Computed values

At the r²SCAN with HSE06 band edges level, interstitial O in monoclinic Rb<sub>4</sub>ThMo<sub>4</sub>O<sub>16</sub> [C2/c, No. 15] (Δμ at the growth limit of lowest defect ΔH<sub>f</sub>) (remark: further charges may be stable) shows a formation energy at the VBM for charge state +2 of 0.47 eV, a formation energy at the VBM for charge state +1 of 0.57 eV, a formation energy at the VBM for charge state 0 of 2.03 eV, a formation energy at the VBM for charge state -1 of 5.07 eV and a formation energy at the VBM for charge state -2 of 7.92 eV. According to PBE0, a W–Ba defect pair (W<sub>Hf</sub>–Ba<sub>Hf</sub>) in baddeleyite-type hafnium(IV) oxide (remark: some electrons of Ba_Hf–W_Hf(-3) may be the host's own) has a (2-/3-) triple acceptor level above the valence band of 5.91 eV. At the r2SCAN meta-GGA level, hexagonal tantalum diboride shows an rms displacement of Ta along c at 298 K of 0.061 Å, a root mean square atomic displacement (Ta, ⊥ c, 298 K) of 0.048 Å, an rms displacement of B along c at 298 K of 0.064 Å and a root mean square atomic displacement (B, ⊥ c, 298 K) of 0.057 Å. According to r2SCAN meta-GGA, Mg7ZnCo8N8 [P-4m2] has a calculated energy gap of 0.00 eV. At the r²SCAN+rVV10 shifted to the HSE06 gap level, triclinic C<sub>17</sub>H<sub>38</sub>N<sub>4</sub>O<sub>3</sub> [P1, No. 1] shows a long-wavelength limit of the optical refractive index n<sub>∞</sub> of 1.58, a clamped-ion dielectric permittivity ε(∞) of 2.50, an index of refraction n for 589 nm light of 1.59, a Δn(λ → ∞) of 0.014, a birefringence value (Δn) at λ = 589 nm of 0.016 and an Abbe number of 60. According to r²SCAN+rVV10, Bi3OTe3 [P63/m] has a nearest-neighbour Bi–O distance of 2.22 Å and a nearest-neighbour Bi–Te distance of 3.04 Å. According to r2SCAN meta-GGA, tetragonal Mg<sub>2</sub>NbGa<sub>4</sub> [I4/mmm, No. 139] has a mean Bader basin volume V<sub>Bader</sub> of Mg of 6.1 Å3, a mean Bader basin volume V<sub>Bader</sub> of Nb of 19.8 Å3 and a mean Bader basin volume V<sub>Bader</sub> of Ga of 24.1 Å3. At the PET-OMAD-S (machine-learned potential) level, W2TaNbC4 [Pmmm] shows a lowest ω<sub>opt</sub>(Γ) (< 0 if imaginary) of -88.31 cm^-1.